Calculated properties

Ca3BN3 (P4/mmm) by r2SCAN -> net magnetic moment 0.00 μB per formula unit